DFT results

rhombohedral HfNbCN [R3m]; HSE06; unit cell volume (hexagonal axes, Z = 3): 136.6 Å³
trigonal HfSnS4 [P-3m1]; PET-OMAD-S+D3(BJ) (machine-learned potential); unit cell volume (Z = 1): 124.2 Å³
orthorhombic CoPtB [Ima2]; PET-OMat-S (machine-learned potential); unit cell volume: 128.9 Å³; number of atoms in the cell: 12; volume per atom: 10.74 Å³
Nb3CrAl2C2 [P3m1]; r2SCAN; unit cell volume: 109.4 Å³; number of formula units Z: 1
trigonal MgZn2Se3 [P3m1]; MACE-MPA-0 (machine-learned potential); unit cell volume (Z = 2): 298.5 Å³
monoclinic Ba4PtP [C2/c]; r2SCAN; unit cell volume: 1146 Å³; number of formula units Z: 4
orthorhombic Cs3Li2Cl5 [Imm2]; r2SCAN; unit cell volume (20 atoms): 588.9 Å³
PbSn2SSe2 [P-3m1]; PET-OMat-S (machine-learned potential); unit cell volume (Z = 1): 165.0 Å³